DFT results

| Formula | Symmetry | Case | Theory | Remark | Result | expt. |
|---|---|---|---|---|---|---|
| C4H5AgN4S2 | P-1 | hole transport | r2SCAN + spin-orbit coupling | The holes are so heavy that they may hop rather than move in bands, which the calculation assumes | highest power factor over relaxation time (300 K) 4.7 ×10¹⁰ W/(m K² s); highest power factor over relaxation time (600 K) 3.8 ×10¹⁰ W/(m K² s); highest power factor over relaxation time (900 K) 3.6 ×10¹⁰ W/(m K² s) | - |
| Rb5BiO4F2 | Amm2 | - | r2SCAN+rVV10 | - | mean Bader basin volume (Rb) 26.5 Å³; mean Bader basin volume (Bi) 18.9 Å³; mean Bader basin volume (O) 19.8 Å³; mean Bader basin volume (F) 18.6 Å³ | - |
| KNa3RuO5 (potassium sodium ruthenium oxide) | C2/m | - | r2SCAN meta-GGA | - | mean Bader basin volume (K) 18.9 Å³; mean Bader basin volume (Na) 8.6 Å³; mean Bader basin volume (Ru) 11.3 Å³; mean Bader basin volume (O) 17.5 Å³ | - |
| Sr6AlSb2 (strontium aluminum antimonide) | P-62m | - | r2SCAN+rVV10 | - | field gradient Vzz (Al) -2.69 ×10²¹ V/m²; field gradient's asymmetry (Al) 0.00; quadrupole coupling size (Al) 9.52 MHz; highest NQR line (Al) 2.86 MHz; field gradient Vzz (Sb) 5.08 ×10²¹ V/m²; field gradient's asymmetry (Sb) 0.00 | - |
| Ti-Ag-Al compound Ti2AgAl3 | Cmmm | (010) plane strained biaxially by -1.5% | HSE06 hybrid DFT | - | lowest optical phonon at the zone centre (negative if imaginary) 118.1 cm⁻¹ | - |
| GaO | F-43m | - | GGA-PBEsol | - | volume 13.5 Å³/atom | - |
| ordered YSe0.5S0.5 | R3m | - | r2SCAN meta-GGA | metallic, and in good metals electrons carry most of the heat | bulk over shear modulus 1.64; longitudinal sound speed 5.52 km/s; transverse sound speed 3.20 km/s; mean sound speed 3.55 km/s; Debye temperature 373 K; minimum lattice thermal conductivity 0.83 W/(m K) | - |
| Sc-Hf-Ru compound ScHfRu | Amm2 | - | r2SCAN meta-GGA | - | absorption of a small sphere in water (400 to 700 nm) 13 μm²/μm³; absorption of a small sphere in water (700 to 1350 nm) 4.8 μm²/μm³ | - |
| Ba4SrGa5Sn | P-6m2 | (10-11) surface, ending in BaGa over BaSr and, on the other side, ending in BaGa over Ba | r2SCAN meta-GGA | - | mean surface energy 0.62 J/m²; mean tensile surface stress averaged over directions 0.5 N/m | - |
| SnGe4C | I-4m2 | external pressure of 1 GPa | WC | - | density of states within about 0.2 eV of the Fermi level 0.251 states/eV per atom | - |
| V-Mn-Ru-Ga compound VMnRuGa | F-43m | - | r2SCAN meta-GGA | - | shear modulus 76.8 GPa; Young's modulus 200 GPa; Poisson ratio 0.30; density 8.64 g/cm³; hydrostatic bulk modulus 166 GPa; universal anisotropy index 2.0 | - |
| B2 VRu | Pm-3m | (100) surface, ending in half a plane of Ru over V | r2SCAN meta-GGA | - | moment within spheres of topmost atoms (V) 1.13 μB | - |
| CdZrF6 (cadmium hexafluorozirconate) | Fm-3m | - | r2SCAN meta-GGA | - | field gradient Vzz (Cd) 0.00 ×10²¹ V/m²; field gradient Vzz (Zr) 0.00 ×10²¹ V/m²; field gradient Vzz (F) 6.87 ×10²¹ V/m²; field gradient's asymmetry (F) 0.00 | - |
| Y6AlGaN2 (yttrium aluminum gallium nitride) | Fm-3m | under +2.25% shear between [110] and [001] | PET-OMat-S (machine-learned potential) | - | lowest optical phonon at the zone centre (negative if imaginary) 46.82 cm⁻¹ | - |
| In-Ga compound In2Ga7 | P-31m | - | r2SCAN meta-GGA | - | interband ε2 (3 eV) 9.9; interband ε2 (5 eV) 1.6 | - |
| CaHfO3 (calcium hafnate) | Imma | - | r2SCAN meta-GGA | - | highest polar longitudinal frequency 743 cm-1 | - |
| Ca2ZrO4 | Pbam | interstitial H | r2SCAN, against HSE06's band edges | - | defect's donor level, below the conduction-band bottom 1.96 eV; defect's acceptor level, above the valence-band top 3.51 eV; defect's deepest level, from the nearer band edge 1.96 eV; formation energy of interstitial H⁺ at the valence-band top, from H2 gas -1.80 eV | - |
| As16S17 | P2 | - | HSE06+D3 | - | calculated band gap 2.15 eV | - |
| InSb2Se3 | P-3m1 | - | HSE06 hybrid DFT | - | calculated band gap with spin-orbit coupling 0.05 eV | - |
| Rh-Co-Sn compound Rh2CoSn | I4/mmm | - | r2SCAN meta-GGA | - | site moments (Rh) 0.39 μB; site moments (Co) 2.13 μB | - |
| Bi2ZnZrO6 (bismuth zinc zirconium oxide) | R3 | chromium dopant on a zirconium site (Cr_Zr), in the growth environment that most promotes this defect | r2SCAN with HSE06 band edges | - | formation energy with Fermi level in mid gap -0.05 eV | - |
| C4H12F10N2Th2 | P2_1/c | - | r2SCAN+rVV10 | - | energy above hull 47 meV/atom; cohesive energy 4.86 eV/atom; density 4.49 g/cm³; formation energy with spin-orbit coupling -1.864 eV/atom | - |
| hexagonal niobium diboride(10-11) | - | top layer B, then Nb | r2SCAN meta-GGA | - | work function 4.36 eV | NbB2 (P6/mmm): work function 3.65 eV (probably effective work function, type uncertain, thermionic emission) |
| ScPt (110) [Pm-3m] grown on Ag2BaSnSe4 (010) [I222] | - | - | r2SCAN+rVV10 | this method failed a lab check: work of separation | work of separation 1.55 J/m² | - |
| MgSb4Se7 | C2/m | electrons in the conduction band | r2SCAN + spin-orbit coupling | The undoped crystal's own electrons and holes change the coefficient by 10 μV/K or more up to 10¹⁸ per cm³ at 600 K and up to 10¹⁹ at 900 K, and the second set's often at heavier doping and lower temperature too. Those values hang on the gap, and on giving electrons and holes the same relaxation time. r2SCAN usually makes a gap too narrow. HSE06 gives these bands a gap of 0.57 eV | highest power factor over relaxation time (300 K) 3.8 ×10¹⁰ W/(m K² s); highest power factor over relaxation time (900 K) 30 ×10¹⁰ W/(m K² s) | - |
| Ba2EuPaO6 (barium europium protactinium oxide) | P2_1/c | - | r2SCAN meta-GGA | - | energy above hull 0.0 meV/atom; cohesive energy 6.42 eV/atom; density 7.31 g/cm³; formation energy with spin-orbit coupling -3.467 eV/atom | - |
| SrIr2Zn3 | P6/mmm | 193Ir Mössbauer spectrum | r2SCAN meta-GGA | - | isomer shift against Ir metal (Ir) -0.09 mm/s | - |
| Y2SiO4Se | Pbcm | hole transport | HSE06 + spin-orbit coupling | - | highest power factor over relaxation time (300 K) 30 ×10¹⁰ W/(m K² s); highest power factor over relaxation time (600 K) 49 ×10¹⁰ W/(m K² s); highest power factor over relaxation time (900 K) 61 ×10¹⁰ W/(m K² s) | - |
| RbCaFe2I8 (rubidium calcium iron iodide) | P1 | - | r2SCAN+U+rVV10 | - | mean Bader charge (Rb) 0.88 e; mean Bader charge (Ca) 1.52 e; mean Bader charge (Fe) 1.09 e; mean Bader charge (I) -0.57 e | - |
| Rb2P2S6 | Immm | - | r2SCAN+rVV10 | - | vibrational free energy (50 K) 42 meV/atom; vibrational free energy (100 K) 37 meV/atom; vibrational free energy (200 K) 17 meV/atom; vibrational free energy (298 K) -13 meV/atom; vibrational free energy (600 K) -144 meV/atom; vibrational free energy (1000 K) -376 meV/atom | - |
| CsY2CuS4 (cesium yttrium copper sulfide) | Cmcm | - | r2SCAN meta-GGA | - | shear modulus 34 GPa; Young's modulus 85 GPa | - |
| CoNbO4 (cobalt niobium oxide) | C2/m | oxygen interstitial (O_i), in equilibrium with the host's decomposition products | r2SCAN with HSE06 band edges | further charges may be stable | formation energy with Fermi level at valence band top (charge 0) 2.19 eV; formation energy with Fermi level at valence band top (charge -2) 6.78 eV | - |